First-principles data

Formula; Space group; System; Functional; Remark; Substitution energy [eV]
zincblende cadmium(II) selenide; -; Au_Cd defect, 1 of 16 replaced; SCAN+rVV10; doubtful: it includes the strain energy of another functional's geometry; 2.35
MgCdSSe; P3m1; As substituting for S (next to 3 Cd and 1 Mg), 1 in 8; PET-OMat-S (machine-learned potential); -; 2.12
CdZnSSe; Pmn21; As_Se defect, 1 of 8 replaced; r²SCAN+SOC; doubtful: it includes the strain energy of another functional's geometry; 2.36
Ga3AlAsSb3; Pmm2; Mg substituting for Ga (next to 4 Sb), 1 in 12; r2SCAN meta-GGA; doubtful; 0.40
Cs2Hg3Sn2S8; P-1; Ga substituting for Hg (3-fold site), 1 in 6; HSE06 hybrid DFT; doubtful: it includes the strain energy of another functional's geometry; -0.23
A15 Mo3Si; Pm-3n; Pd substituting for Si, 1 in 8; SevenNet-0 (machine-learned potential); -; 1.58
Al3PAs2; Pm; C_P defect (site 1 of 2), 1 of 8 replaced; TM; doubtful: it includes the strain energy of another functional's geometry; 2.27
AuAg2SiSe4; I-42m; Sb_Si defect, 1 of 4 replaced; r²SCAN+SOC; doubtful: it includes the strain energy of another functional's geometry; 1.01